First-principles data

Task: estimate the SevenNet-l3i5 (machine-learned potential) result for CaBa2SeO6 (Fm-3m, No. 225).
Answer: cell volume (Z = 4) 573.7 Å³

Task: estimate the r2SCAN result for ScZrP2 (P63/mmc).
Answer: cell volume 297.3 Å³ and number of formula units Z 4

Task: estimate the rev-vdW-DF2 result for MoSi2-type CuHf2 (I4/mmm, No. 139).
Answer: unit cell volume (6 atoms) 110.3 Å³

Task: estimate the r2SCAN+D3(BJ) result for alpha-bismuth.
Answer: volume of the unit cell (hexagonal axes) 212.5 Å³ and number of atoms in the cell 6